Calculated properties

- GaAs doped with carbon to 10^18.5 atoms/cm³ and grown at a temperature of 725 °C (anion share 0): VASP (PBEsol with hybrid band edges) log10 of the hole concentration in cm⁻³ 18.47, acceptor level above the valence band maximum 0.0205 eV, log₁₀(compensating charge density/cm⁻³) 16.86, supersaturation expressed as a chemical potential difference 1.18 eV
- solid solution of 40 mol% AlAs in GaAs, Mg-doped at a level of 10^15.5 cm⁻³, after growth at 550 °C with anion share 0.42: VASP (PBEsol with hybrid band edges) log10 of the hole concentration in cm⁻³ 15.50, acceptor level above the valence band maximum 0.0353 eV, supersaturation expressed as a chemical potential difference -0.520 eV
- WS2 containing 10^18 Nb atoms/cm³, grown at 1100 °C and anion richness 0.5 (0 = anion-poor, 1 = anion-rich): our DFT code (r2SCAN) log10 of the hole concentration in cm⁻³ 17.55, acceptor level above the valence band maximum 0.110 eV, log₁₀ solid solubility (cm⁻³) 20.70, supersaturation expressed as a chemical potential difference -1.32 eV
- 4H-SiC with gallium doping of 10^19.4 cm⁻³ for a growth temperature of 1525 °C and an anion share of 1: VASP (PBEsol with hybrid band edges) log10 of the hole concentration in cm⁻³ 15.29, supersaturation expressed as a chemical potential difference 0.771 eV
- germanium (dopant: aluminum, concentration: 10^18.9 atoms/cm³, growth temperature: 400 °C): our DFT code (r2SCAN) log10 of the hole concentration in cm⁻³ 18.91, acceptor level above the valence band maximum 0.00709 eV, supersaturation expressed as a chemical potential difference -0.502 eV
- SnSe containing 10^20.35 Na atoms/cm³, grown at 600 °C and anion richness 1 (0 = anion-poor, 1 = anion-rich): VASP (PBEsol with hybrid band edges) log10 of the hole concentration in cm⁻³ 20.35, acceptor level above the valence band maximum 0.00163 eV, log₁₀(compensating charge density/cm⁻³) 17.47, supersaturation expressed as a chemical potential difference 0.0409 eV
- 4H-SiC, doped with 10^20.2 cm⁻³ Al, grown at 2200 °C with anion share 1: our DFT code (r2SCAN) log10 of the hole concentration in cm⁻³ 19.77, acceptor level above the valence band maximum 0.160 eV, supersaturation expressed as a chemical potential difference -0.480 eV
- germanium–silicon containing 25% silicon and 10^19.4 gallium atoms/cm³, annealed at 650 °C following growth at 850 °C in a hydrogen ambient of 10^−1.5 bar: our DFT code (r2SCAN) log10 of the hole concentration in cm⁻³ 19.40, acceptor level above the valence band maximum 0.0163 eV, supersaturation expressed as a chemical potential difference -0.685 eV
- silicon (dopant: gallium, concentration: 10^19.8 atoms/cm³, growth temperature: 680 °C): VASP (PBEsol with hybrid band edges) log10 of the hole concentration in cm⁻³ 19.80, supersaturation expressed as a chemical potential difference 0.373 eV
- WSe2, doped with 10^18 cm⁻³ Ta, grown at 1000 °C with anion share 0.1: VASP (PBEsol with hybrid band edges) log10 of the hole concentration in cm⁻³ 17.27, acceptor level above the valence band maximum 0.158 eV, supersaturation expressed as a chemical potential difference -1.31 eV
- MoS2, doped with 10^19 cm⁻³ Nb, grown at 700 °C with anion share 0.7: VASP (PBEsol with hybrid band edges) log10 of the hole concentration in cm⁻³ 17.83, supersaturation expressed as a chemical potential difference -0.471 eV
- SnS containing 10^18.8 Na atoms/cm³, grown at 375 °C and anion richness 1 (0 = anion-poor, 1 = anion-rich): VASP (PBEsol with hybrid band edges) log10 of the hole concentration in cm⁻³ 18.93, acceptor level above the valence band maximum 0.00140 eV, log₁₀ solid solubility (cm⁻³) 19.94, supersaturation expressed as a chemical potential difference -0.305 eV
- diamond (C), doped with 10^19.3 cm⁻³ B, grown at 1700 °C: VASP (PBEsol with hybrid band edges) log10 of the hole concentration in cm⁻³ 17.03, log₁₀ solid solubility (cm⁻³) 19.76, supersaturation expressed as a chemical potential difference -0.312 eV
- GaSb containing 10^19 Si atoms/cm³, grown at 700 °C and anion richness 0 (0 = anion-poor, 1 = anion-rich): VASP (PBEsol with hybrid band edges) log10 of the hole concentration in cm⁻³ 19.23, acceptor level above the valence band maximum 0.0101 eV, supersaturation expressed as a chemical potential difference -0.361 eV
- GaSe containing 10^17.2 Be atoms/cm³, grown at 900 °C and anion richness 0.7 (0 = anion-poor, 1 = anion-rich): VASP (PBEsol with hybrid band edges) log10 of the hole concentration in cm⁻³ 12.49, log₁₀(compensating charge density/cm⁻³) 17.19, log₁₀ solid solubility (cm⁻³) 18.05, supersaturation expressed as a chemical potential difference -0.330 eV
- SnO, doped with 10^19.8 cm⁻³ Na, grown at 400 °C with anion share 1 and 10^−3 bar of hydrogen: VASP (PBEsol) (remark: hydrogen from H2 or its compound with the anion, whichever gives it the lower chemical potential) log10 of the hole concentration in cm⁻³ 19.87, acceptor level above the valence band maximum 0.0606 eV, supersaturation expressed as a chemical potential difference 0.239 eV
- solid solution of 25 mol% ZnTe in CdTe, Li-doped at a level of 10^20.6 cm⁻³, after growth at 1000 °C with anion share 1: HSE (33% exact exchange) defect energies in mass action log10 of the hole concentration in cm⁻³ 19.39, log₁₀(compensating charge density/cm⁻³) 19.95, log₁₀ solid solubility (cm⁻³) 21.03, supersaturation expressed as a chemical potential difference -0.0690 eV
- CdTe containing 10^18 As atoms/cm³, grown at 900 °C and anion richness 0 (0 = anion-poor, 1 = anion-rich): our DFT code (r2SCAN) log10 of the hole concentration in cm⁻³ 17.84, log₁₀(compensating charge density/cm⁻³) 16.23, supersaturation expressed as a chemical potential difference -0.797 eV
- GaAs, doped with 10^18.95 cm⁻³ Be, grown at 875 °C with anion share 1: VASP (PBEsol) log10 of the hole concentration in cm⁻³ 18.94, log₁₀(compensating charge density/cm⁻³) 17.02, supersaturation expressed as a chemical potential difference -0.811 eV
- CuInSe2:Mg ([Mg] = 10^18.5 cm⁻³, growth temperature 550 °C, anion share 1, Cu share 1): VASP (PBEsol) log10 of the hole concentration in cm⁻³ 20.83, acceptor level above the valence band maximum 0.0386 eV, supersaturation expressed as a chemical potential difference -0.436 eV
- CuI:Li,Cd ([Li] = 10^15.1 cm⁻³, [Cd] = 10^15 cm⁻³) grown at 200 °C with anion share 0.85: HSE (33% exact exchange) defect energies with mass action log10 of the hole concentration in cm⁻³ 20.24, log₁₀ solid solubility (cm⁻³) 20.25, supersaturation expressed as a chemical potential difference -0.222 eV
- GaP–AlP alloy (20% AlP) doped with Be to 10^17.85 cm⁻³, grown at 1000 °C, anion share 0.45 and a hydrogen partial pressure of 10^−1 bar, with a post-growth anneal at 550 °C: VASP (PBEsol) log10 of the hole concentration in cm⁻³ 17.77, acceptor level above the valence band maximum 0.0476 eV, log₁₀(compensating charge density/cm⁻³) 13.07, supersaturation expressed as a chemical potential difference -1.09 eV
- germanium (dopant: gallium, concentration: 10^20.07 atoms/cm³, growth temperature: 700 °C): our DFT code (r2SCAN) log10 of the hole concentration in cm⁻³ 20.07, log₁₀ solid solubility (cm⁻³) 20.82, supersaturation expressed as a chemical potential difference -0.534 eV
- 10^18.5 cm⁻³ B-doped Si–10 at.% Ge grown at a temperature of 900 °C: VASP (PBEsol with hybrid band edges) log10 of the hole concentration in cm⁻³ 18.50, acceptor level above the valence band maximum 0.0254 eV, supersaturation expressed as a chemical potential difference -0.315 eV
- solid solution of 10 mol% GaAs in GaP, Be-doped at a level of 10^18.7 cm⁻³, after growth at 1000 °C with anion share 0.6: HSE (33% exact exchange) defect energies in mass action log10 of the hole concentration in cm⁻³ 18.70, supersaturation expressed as a chemical potential difference -0.293 eV
- BAs containing 10^19.55 Be atoms/cm³, grown at 880 °C and anion richness 0.2 (0 = anion-poor, 1 = anion-rich): HSE (25% exact exchange, 33% in cubic BN) defect energies in mass action log10 of the hole concentration in cm⁻³ 19.55, supersaturation expressed as a chemical potential difference 0.257 eV
- solid solution of 33 mol% GaAs in GaP, Be-doped at a level of 10^19.15 cm⁻³, after growth at 900 °C with anion share 0.5: VASP (PBEsol with hybrid band edges) log10 of the hole concentration in cm⁻³ 19.14, log₁₀(compensating charge density/cm⁻³) 17.08, supersaturation expressed as a chemical potential difference -0.216 eV
- InAs containing 10^19.39 Zn atoms/cm³, grown at 900 °C and anion richness 0.7 (0 = anion-poor, 1 = anion-rich): VASP (PBEsol with hybrid band edges) log10 of the hole concentration in cm⁻³ 19.31, log₁₀(compensating charge density/cm⁻³) 18.4, log₁₀ solid solubility (cm⁻³) 21.00, supersaturation expressed as a chemical potential difference -0.329 eV
- InP containing 10^17 Mg atoms/cm³, grown at 700 °C and anion richness 0.7 (0 = anion-poor, 1 = anion-rich): HSE (33% exact exchange) defect energies in mass action log10 of the hole concentration in cm⁻³ 16.97, log₁₀(compensating charge density/cm⁻³) 15.07
- silicon (dopant: boron, concentration: 10^19.2 atoms/cm³, growth temperature: 1100 °C): VASP (PBEsol with hybrid band edges) log10 of the hole concentration in cm⁻³ 19.20, log₁₀(compensating charge density/cm⁻³) 12.35, log₁₀ solid solubility (cm⁻³) 19.78, supersaturation expressed as a chemical potential difference -0.272 eV
- InAs with 47% GaAs, doped with 10^19.3 cm⁻³ Be, grown at 500 °C with anion share 0.6: our DFT code (r2SCAN) log10 of the hole concentration in cm⁻³ 19.30, log₁₀ solid solubility (cm⁻³) 19.71, supersaturation expressed as a chemical potential difference -0.136 eV
- solid solution of 20 mol% CuBr in CuI, Li-doped at a level of 10^16.5 cm⁻³, after growth at 200 °C with anion share 0.9: HSE (33% exact exchange) defect energies in mass action log10 of the hole concentration in cm⁻³ 20.23